Simulation summary

## GaHf4C2Te (P-6m2, hexagonal)
r2SCAN results
unscreened free-carrier plasma energy ħω_p: 3.41 eV
lowest principal unscreened plasma frequency: 1.87 eV
lowest volume plasmon energy E_p: 19.34 eV
−ε_1/ε_2 at 633 nm: 0.06
opaque-surface solar absorptance α_sol: 47 %
luminous transmittance of a 10 nm thick film: 33 %